Calculated properties

TiO₂-II, uniaxial ε_[010] = +2.4%, ε⊥ = 0 by r2SCAN meta-GGA → elastic strain energy 5.537 meV/atom, σ_uniaxial (tensile > 0) 6.970 GPa
Ta2MoN3 (space group R32), -1% uniaxial strain along [0001] by PET-MAD-S 1.6 (machine-learned potential) → elastic strain energy 1.624 meV/atom, σ_uniaxial (tensile > 0) -5.080 GPa
Sr3Al3Si2SbO14 (space group P321), -1.5% biaxial strain in the (0001) plane by r2SCAN meta-GGA → elastic strain energy 3.779 meV/atom, average in-plane normal stress (+ tensile, − compressive) -2.936 GPa
monoclinic HgZnSeS (space group Cc, monoclinic), uniaxial strain ε = +2.4% along [010] by DFT (PBEsol) → elastic strain energy 2.610 meV/atom, σ_uniaxial (tensile > 0) 1.479 GPa
cubic Be-Pt compound Be₅Pt (space group F4̄3m, cubic), +3.38% shear deformation between [001] and [110] by DFT (PBEsol) → elastic strain energy 5.136 meV/atom, shear stress 5.543 GPa
cubic Ce-Pt-In compound CePt₄In (space group F4̄3m, cubic), +2% biaxial strain parallel to (001), zero out-of-plane strain by r2SCAN meta-GGA → elastic strain energy 16.81 meV/atom, average in-plane normal stress (+ tensile, − compressive) 6.867 GPa
tetragonal U-Fe-Ga compound UFeGa₅ (space group P4/mmm, tetragonal), uniaxial strain ε = +1% along [110] by SevenNet-0 (machine-learned potential) → elastic strain energy 0.399 meV/atom, σ_uniaxial (tensile > 0) 0.740 GPa
monoclinic AcLaTl₂Se₂S₂ (space group P2/m, monoclinic), +1.5% shear deformation between [010] and [100] by DFT (PBEsol) → elastic strain energy 0.522 meV/atom, shear stress 0.365 GPa
3R-MoS2 (space group R3m), +3.6% shear strain between [1-100] and [0001] by rVV10 → elastic strain energy 1.276 meV/atom, shear stress 0.648 GPa
orthorhombic MgCdSSe (space group Pmm2, orthorhombic), +1.6% biaxial strain parallel to (010), zero out-of-plane strain by r2SCAN meta-GGA → elastic strain energy 4.580 meV/atom, average in-plane normal stress (+ tensile, − compressive) 1.893 GPa
orthorhombic ordered Ge₀.₃Si₀.₇ (space group Imm2, orthorhombic), uniaxial strain ε = +0.5% along [010] by SevenNet-l3i5 (machine-learned potential) → elastic strain energy 0.188 meV/atom, σ_uniaxial (tensile > 0) 0.566 GPa
orthorhombic CaPtPb₂O₆ (calcium platinum lead oxide) (space group Cmmm, orthorhombic), uniaxial ε_[100] = +4.5%, ε⊥ = 0 by DFT (PBEsol) → elastic strain energy 18.09 meV/atom, σ_uniaxial (tensile > 0) 8.655 GPa
2H-Si, (101̄0) plane strained biaxially by -1.5% by GFN1-xTB (tight binding) → elastic strain energy 5.497 meV/atom, average in-plane normal stress (+ tensile, − compressive) -2.715 GPa
trigonal Pb₅CdS₅Se (space group P3m1, trigonal), uniaxial strain ε = -1% along [0001] by DFT (PBEsol) → elastic strain energy 0.414 meV/atom, σ_uniaxial (tensile > 0) -0.526 GPa
CsCuAs (space group C2/m), -1.5% biaxial strain in the (100) plane by r²SCAN+D3(BJ) (remark: doubtful: the k-mesh, or the interpolation on it, may be too coarse) → elastic strain energy 2.771 meV/atom, average in-plane normal stress (+ tensile, − compressive) -0.893 GPa
monoclinic Co-Pt-Al compound CoPtAl₂ (space group P2₁, monoclinic), uniaxial strain ε = +0.75% along [100] by PET-OMat-S (machine-learned potential) → elastic strain energy 0.449 meV/atom, σ_uniaxial (tensile > 0) 1.405 GPa
monoclinic Au-Ag-Sn compound AuAg₂Sn₄ (space group C2/m, monoclinic), (001) plane strained biaxially by -3% by PET-OMat-S (machine-learned potential) → elastic strain energy 7.305 meV/atom, average in-plane normal stress (+ tensile, − compressive) -1.517 GPa
orthorhombic ordered Sn₀.₁₂₅Ge₀.₂₅Si₀.₆₂₅ (space group Pmm2, orthorhombic), (100) plane strained biaxially by -3.6% by GFN1-xTB (tight binding) → elastic strain energy 24.65 meV/atom, average in-plane normal stress (+ tensile, − compressive) -4.329 GPa
monoclinic NbAs₂ (niobium arsenide) (space group C2/m, monoclinic), (001) plane strained biaxially by +2.4% by r2SCAN meta-GGA → elastic strain energy 17.03 meV/atom, average in-plane normal stress (+ tensile, − compressive) 6.099 GPa
rhombohedral InGaMgO₄ (indium gallium magnesium oxide) (space group R3m, rhombohedral), (0001) plane strained biaxially by -1.6% by DFT-LDA → elastic strain energy 5.883 meV/atom, average in-plane normal stress (+ tensile, − compressive) -5.025 GPa
monoclinic Ga₂S₂Te (space group Cc, monoclinic), uniaxial strain ε = +3% along [100] by PET-MAD-S 1.6 (machine-learned potential) → elastic strain energy 3.767 meV/atom, σ_uniaxial (tensile > 0) 1.460 GPa
rhombohedral Ba₃V₂O₈ (barium vanadium oxide) (space group R3̄m, rhombohedral), uniaxial strain ε = -0.75% along [11̄00] by r²SCAN+D3(BJ)-ATM+SOC → elastic strain energy 0.237 meV/atom, σ_uniaxial (tensile > 0) -0.643 GPa
cubic Li₂O (lithium oxide) (space group Fm3̄m, cubic), uniaxial strain ε = +4.5% along [001] by BLYP → elastic strain energy 9.904 meV/atom, σ_uniaxial (tensile > 0) 8.585 GPa
antiperovskite Ba₃SnO, (001) plane strained biaxially by -3% by r²SCAN+SOC → elastic strain energy 17.06 meV/atom, average in-plane normal stress (+ tensile, − compressive) -2.957 GPa